We ran an optimally tuned hybrid (PBE-based) on AlBa3Sb3 in Cmce and found that its optimally tuned short-range exact-exchange fraction is 30.7 % and its spread Ω of the Wannier function used in the optimal tuning is 4.74 Å².
When AgFHgTe in Pmma is calculated with an optimally tuned hybrid (PBE-based), the optimally tuned short-range exact-exchange fraction is 30.6 % and the spread Ω of the Wannier function used in the optimal tuning is 3.27 Å².